Computed values

harmonic phonons (r2SCAN+U, with PBEsol+U's Born charges) run on Li2CrVO4 [P2/m] finished: lowest optical phonon frequency at Γ from r2SCAN+U (negative if imaginary) = 215 cm-1, r2SCAN+U wavenumber of the highest optical mode at Γ excluding the non-analytical term = 603 cm-1, lowest phonon frequency at cell-doubling wave vectors (r2SCAN+U, negative if imaginary) = 32 cm-1, imaginary soft-mode frequency from r2SCAN with a Hubbard U correction (most negative value, 0 if none) = 0 cm-1, highest lattice vibrational frequency from r2SCAN with a Hubbard U correction = 680 cm-1, average vibrational frequency from r2SCAN with a Hubbard U correction = 385 cm-1
r2SCAN+rVV10, against HSE06's band edges run on Cd3Se2S [Cc], chlorine in an interstitial position (Cl_i) finished: EC − ED = 0.55 eV, defect acceptor level above the valence band edge = 1.14 eV, depth of the deepest CTL from the closest band edge = 0.55 eV